Computed values

r²SCAN+D3(BJ) predicts that TiPt2Se6 (P-3m1) has a cell volume V (Z = 1) of 194.4 Å³.
r2SCAN gives WSiC2 (P-4m2) a cell volume (Z = 2) of 93.34 Å³.
MACE-MPA-0 (machine-learned potential) predicts that EuGe2-type CaSi2 (P-3m1) has a unit cell volume (Z = 1) of 63.47 Å³.
PBEsol predicts that TiNb2TaSi4 (Pmm2) has a volume of the conventional unit cell of 122.7 Å³ and a number of formula units Z of 1.
r2SCAN gives Ho2LuNi2 (C2/m) a unit cell volume (20 atoms) of 429.4 Å³.
MACE-MPA-0 (machine-learned potential) predicts that CuGeNO (Pmc21) has a unit cell volume of 111.0 Å³ and a number of atoms in the cell of 8.
r²SCAN-L predicts that TiNb2CN2 (I4/mmm) has a conventional cell volume (12 atoms) of 128.1 Å³ and a volume per atom of 10.67 Å³.
MACE-MPA-0 (machine-learned potential) predicts that AgNiIn2 (P-6m2) has a cell volume V (Z = 1) of 75.83 Å³ and a volume per atom of 18.96 Å³.
r²SCAN+rVV10 gives YNiTiS5 (P3) a cell volume (80 atoms) of 1592 Å³.
r2SCAN predicts that SrPtP (P-6m2) has a unit cell volume of 66.03 Å³ and a number of atoms in the cell of 3.
r²SCAN+rVV10 predicts that Ca3Ga2Cl8 (C2/m) has a volume of the conventional unit cell of 770.1 Å³, a number of atoms in the cell of 26 and a volume per atom of 29.62 Å³.
PBEsol gives In3AlP4 (R3m) a conventional cell volume (hexagonal axes) of 577.9 Å³ and a number of formula units Z of 3.